Simulation summary

- CoFe9PdPt (space group Pm): PET-OMat-S (machine-learned potential) unit-cell volume 150.8 Å³, number of formula units Z 1
- GeSbSe (space group C2/m): r2SCAN+D3(BJ) cell volume 339.3 Å³, number of atoms in the cell 12
- HgPm4Se3 (space group I4/mmm): r2SCAN unit cell volume (Z = 2) 433.0 Å³
- Ag2Cu7Al3 (space group Imm2): EAM (force field) conventional cell volume (24 atoms) 343.2 Å³
- LiMnTe2 (space group I-42d): r2SCAN volume of the conventional unit cell 487.5 Å³, number of atoms in the cell 16, volume per atom 30.47 Å³
- Cu3LaMn4O12 (space group Im-3): r2SCAN volume of the conventional unit cell 388.0 Å³, number of formula units Z 2
- TaW (space group Ama2): r2SCAN unit cell volume 276.4 Å³, number of atoms in the cell 16
- CsKS (space group P4/nmm): r2SCAN volume of the conventional unit cell (Z = 2) 216.3 Å³, volume per atom 36.05 Å³
- LuRuB4 (space group P-62m): PBE unit-cell volume 183.6 Å³, number of formula units Z 3, volume per atom 10.20 Å³
- gallium phosphate (space group I-4): HSE06 conventional cell volume 185.3 Å³, number of formula units Z 2
- Cs5CuSb2 (space group R-3m): r2SCAN+rVV10 conventional cell volume (hexagonal axes, Z = 3) 1033 Å³
- AlAs3Ga2 (space group C222): r2SCAN unit-cell volume (Z = 4) 547.6 Å³